Simulation summary

| crystal | symmetry | case | method | result |
|---|---|---|---|---|
| Li2MgZrSeS3 | Pm | - | HSE06 | calculated min. direct gap 1.435 eV; hole effective mass (harmonic mean over directions) 0.660 m_0 |
| GeSiN2O | Cc | lattice fixed to that of TiSiN2O | LDA+U | calculated min. direct gap 2.900 eV |
| Sc2Te2Se | Cc | under +3% shear between [010] and [001] | MS1 | calculated min. direct gap 0.984 eV |
| Pt2Te2Se3S5 | P1 | - | r²SCAN | calculated min. direct gap 0.444 eV |
| Hg2Zn3Se2Te3 | R3m | on the lattice of Cd2Zn3Se2Te3 | MGGAC | calculated min. direct gap 0.618 eV |